We ran GGA-PBEsol on AgAsCl6Cs in C2, monoclinic and found that its unit-cell volume is 586.0 Å³ and its number of formula units Z is 2. When O5RuW in Amm2, orthorhombic is calculated with HISS, the unit cell volume is 175.9 Å³, the number of formula units Z is 2 and the volume per atom is 12.56 Å³. When S3Sc4Se in Pm-3m, cubic is calculated with PET-OMAD-S (machine-learned potential), the volume of the unit cell (8 atoms) is 141.6 Å³. When In8Mg3Sr3 in Immm, orthorhombic is calculated with r²SCAN, the unit cell volume is 767.8 Å³, the number of atoms in the cell is 28 and the volume per atom is 27.42 Å³. We ran r²SCAN on PtYb in Pnma, orthorhombic and found that its volume of the conventional unit cell (Z = 4) is 173.8 Å³. When Fe7Ir in I4/mmm, tetragonal is calculated with SevenNet-0 (machine-learned potential), the unit cell volume (Z = 2) is 197.5 Å³. We ran r²SCAN on B2Ir5Mg2Sn in P4/mbm, tetragonal and found that its conventional cell volume (20 atoms) is 274.4 Å³. When cubic cesium tin trichloride is calculated with r²SCANh, the conventional cell volume (Z = 1) is 172.4 Å³. When Ag3MgZn8 in P3m1, trigonal is calculated with r²SCAN, the volume of the conventional unit cell (12 atoms) is 182.6 Å³. When Au4Ag2Sn3 in C2/m is calculated with GGA-PBEsol, the cell volume is 354.0 Å³ and the number of atoms in the cell is 18. When Ga3SiAsTeSe2 in P3m1 is calculated with vdW-DF3-opt2, the volume of the conventional unit cell (Z = 1) is 204.5 Å³. We ran HSE06 on AgAuCl6Cs2 in I4/mmm, tetragonal and found that its unit cell volume (20 atoms) is 637.3 Å³. We ran r²SCAN on Bi4O11PbTa2Te in P21, monoclinic and found that its conventional cell volume is 609.5 Å³ and its number of formula units Z is 2. When MoSi2Ti in C2/m, monoclinic is calculated with r²SCAN, the conventional cell volume (8 atoms) is 114.8 Å³. We ran r²SCAN+rVV10 on 2H-vanadium disulfide in P63/mmc, hexagonal and found that its unit cell volume is 105.5 Å³ and its number of formula units Z is 2. When CuF6KRu in C2, monoclinic is calculated with r²SCAN, the cell volume V (18 atoms) is 286.0 Å³. We ran r²SCAN+rVV10 on AgCl11K12O6Rb12 in C2, monoclinic and found that its volume of the conventional unit cell is 2558 Å³ and its number of formula units Z is 2. When Ag2Na in Fd-3m, cubic is calculated with revTPSS, the cell volume is 487.4 Å³ and the number of formula units Z is 8. We ran r²SCAN on ScHfPt2 in Cmcm and found that its volume of the conventional unit cell (16 atoms) is 290.4 Å³. When Fe3O2F4 in P1 is calculated with r²SCAN+U, the cell volume V is 204.7 Å³ and the number of atoms in the cell is 18. When L21 Co2CrGa is calculated with GGA-PBEsol, the unit cell volume is 179.5 Å³ and the number of atoms in the cell is 16. When Ba2GePt4Sb3 in P-4m2, tetragonal is calculated with GGA-PBEsol, the unit cell volume is 228.6 Å³, the number of formula units Z is 1 and the volume per atom is 22.86 Å³. When Sr2Ir in Fm-3m is calculated with r²SCAN+D3(BJ)-ATM, the cell volume is 369.5 Å³, the number of atoms in the cell is 12 and the volume per atom is 30.79 Å³. When 4H-BaMnO2 is calculated with r²SCAN+U, the conventional cell volume (64 atoms) is 1098 Å³.